Simulation summary

Task: estimate the r²SCAN+rVV10 and HSE06 result for CeKS4Si [No. 4].
Answer: maximum longitudinal piezoelectric stress coefficient 0.91 C/m2, maximum longitudinal piezoelectric strain coefficient 17.6 pC/N, maximum shear piezoelectric response d_shear 20.0 pC/N, magnitude of dh 13.4 pC/N, piezoelectric voltage constant g33 maximized over crystal orientation 129 mV m/N and largest electromechanical coupling k_t² 11.5 %

Task: estimate the r²SCAN+rVV10 and r²SCAN result for CuGeLa3Se7 [No. 173].
Answer: maximum longitudinal piezoelectric stress coefficient 0.61 C/m2, maximum longitudinal piezoelectric strain coefficient 13.9 pC/N, maximum shear piezoelectric response d_shear 17.9 pC/N, magnitude of dh 1.1 pC/N, piezoelectric voltage constant g33 maximized over crystal orientation 85.0 mV m/N and largest electromechanical coupling k_t² 2.7 %

Q: What does r2SCAN give for O4ScY [No. 8]?
A: The maximum longitudinal piezoelectric stress coefficient is 0.65 C/m2, the maximum longitudinal piezoelectric strain coefficient is 6.9 pC/N, the maximum shear piezoelectric response d_shear is 10.8 pC/N, the magnitude of dh is 0.5 pC/N, the piezoelectric voltage constant g33 maximized over crystal orientation is 55.3 mV m/N and the largest electromechanical coupling k_t² is 1.5 %.

Task: estimate the r2SCAN result for βII-lithium zinc silicate.
Answer: maximum longitudinal piezoelectric stress coefficient 0.84 C/m2, maximum longitudinal piezoelectric strain coefficient 6.6 pC/N, maximum shear piezoelectric response d_shear 9.5 pC/N, magnitude of dh 0.1 pC/N, piezoelectric voltage constant g33 maximized over crystal orientation 96.5 mV m/N and largest electromechanical coupling k_t² 6.1 %

Q: What does r2SCAN give for Sr3Lu4O9 [R3]?
A: The maximum longitudinal piezoelectric stress coefficient is 0.78 C/m2, the maximum longitudinal piezoelectric strain coefficient is 3.5 pC/N, the maximum shear piezoelectric response d_shear is 4.3 pC/N, the magnitude of dh is 2.2 pC/N, the piezoelectric voltage constant g33 maximized over crystal orientation is 18.8 mV m/N and the largest electromechanical coupling k_t² is 1.3 %.

Task: estimate the r²SCAN and HSE06 result for CoGeLi2S4 [No. 7].
Answer: maximum longitudinal piezoelectric stress coefficient 0.19 C/m2, maximum longitudinal piezoelectric strain coefficient 3.6 pC/N, maximum shear piezoelectric response d_shear 5.8 pC/N, magnitude of dh 0.5 pC/N, piezoelectric voltage constant g33 maximized over crystal orientation 56.4 mV m/N and largest electromechanical coupling k_t² 0.7 %